Formula  Symmetry  Case  Method  Result
Al6Ga2Fe  -  slab cut parallel to the (10-10) plane, ~12 Å thick, indexed on the ordered crystal's axes, outermost Al replaced by In  PBEsol+DMFT  highest long-lived on-site d-electron moment in the paramagnetic (PM) phase 0.427 Bohr magnetons; instantaneous d-shell moment (maximum over sites) 1.668 Bohr magnetons; quasi-particle mass in units of the bare band mass 1.432
ZnRu4Cr3  R-3m  -  DFT-PBEsol  mean atomic volume 12.7 A^3/atom
ScBi2S4Br  C2/m  -  r2SCAN+rVV10 shifted to the HSE06 gap  zero-frequency electronic refractive index 2.95; high-frequency dielectric constant ε∞ 8.68; 589 nm refractive index 3.26; Δn(λ → ∞) 0.196; optical birefringence at 589 nm 0.243; direct absorption onset at α = 1 μm⁻¹ 2.73 eV
Mo5SnO8  P2_1/c  -  r2SCAN+U shifted to the HSE06 gap  calculated E_onset − Eg 0.03 eV; direct absorption onset at α = 10 μm⁻¹ 0.90 eV; direct contribution to the absorption coefficient at 589 nm 15 per μm; limiting efficiency of a 0.5-micrometre-thick solar cell based on the direct absorption spectrum 15.4 %
La3RuPd2  P4/mmm  -  DFT-r2SCAN  La 5d orbital occupancy per atom 2.1; occupied La 5d band center relative to the Fermi level -2.36 eV; La 4f orbital occupancy per atom 0.2; occupied La 4f band center relative to the Fermi level -1.97 eV; Ru 4d orbital occupancy per atom 7.4; occupied Ru 4d band center relative to the Fermi level -1.76 eV
ZnCdS2  Cm  -  DFT-r2SCAN  elastic constant C44 30.2 GPa; elastic constant C55 26.3 GPa; elastic constant C66 17.8 GPa; elastic constant C15 3.1 GPa; elastic constant C25 7.9 GPa; elastic constant C35 -11.7 GPa
BiCoS  Pmn2_1  -  DFT-r2SCAN  distance from cobalt to the furthest atom in its first coordination sphere 2.584 Å
V2Ag2O7  C2/m  -  r2SCAN and HSE06  frequency of the most intense IR-active phonon 785 1/cm; integrated intensity of the strongest infrared absorption band 7385 km/mol; combined IR intensity of all vibrational modes 17810 km/mol; highest polar longitudinal optical phonon frequency 989 1/cm
CdAs2  I4122  (411) surface  DFT-r2SCAN  surface formation energy 0.55 J/m^2
PtPdNi4  C2/m  -  DFT-r2SCAN  elastic constant C44 83.8 GPa; elastic constant C55 67.0 GPa; elastic constant C66 97.7 GPa; elastic constant C15 31.8 GPa; elastic constant C25 -24.2 GPa; elastic constant C35 1.1 GPa
CuPt4Sr2Sb3  P-4m2  -  DFT-r2SCAN  free-carrier plasma energy without interband screening 4.19 eV; smallest principal value of unscreened ħω_p 3.10 eV; lowest volume plasmon energy Ep 13.39 eV; plasmonic quality factor −ε1/ε2 at 633 nm 0.19; solar absorptivity of the opaque material 46 %; VLT (10 nm film) 36 %
Sc8Si3Te4Se  R-3m  -  DFT-r2SCAN  abs. cross section per particle volume (small sphere in water, 400–700 nm) 15 μm²/μm³; abs. cross section per particle volume (small sphere in water, 700–1350 nm) 5.3 μm²/μm³
BiGa2In3  Pn-3m  -  DFT-r2SCAN  DOS at the Fermi level (SOC included) 0.59 per eV per atom
Cs2NaAmI6  Fm-3m  -  r2SCAN+rVV10  energy above hull (E_hull) 21 meV per atom; atomization energy per atom 2.96 eV atom⁻¹; ρ_calc 4.71 g/cc; heat of formation with spin-orbit effects included -1.558 eV atom⁻¹
Bi2PtZr6  P-62m  -  DFT-PBEsol  mean atomic volume 22.1 A^3/atom
Pt5HfMg4  P4/mmm  -  DFT-r2SCAN  minimum Mg–Pt interatomic distance 2.72 Å; minimum Hf–Pt interatomic distance 2.82 Å